DFT results

## RbFeO₂ (rubidium ferrite) (P4₂/ncm)
r2SCAN+U results
formation energy per atom: -1.69 eV/atom

## Li₂CuIn₂ (R-3m)
r²SCAN results
formation energy per atom: -0.24 eV/atom

## BaSc2Sb2 (I4/mmm)
r2SCAN+rVV10 results
formation energy per atom: -1.05 eV/atom

## Mg₃Rh₃Sb (R-3m)
r²SCAN results
formation energy per atom: -0.57 eV/atom

## NbV2Ge6 (C222)
r²SCAN results
formation energy per atom: -0.19 eV/atom

## MoCuPt (I4mm)
OFR2 results
formation energy per atom: -0.10 eV/atom

## Be2BAsSe2 (Cmc21)
HSE results
formation energy per atom: -0.50 eV/atom

## V₂CrCo (P4/mmm)
r²SCAN results
formation energy per atom: -0.07 eV/atom